Simulation summary

formula; space group; theory; E_f [eV/atom]
tetragonal Cs3Au2Cl2Br3; I4/mmm; optB88-vdW; -1.29